Calculated properties

SrPt (space group #63) | r2SCAN, from the optical spectrum | ħω_p (Drude): 1.69 eV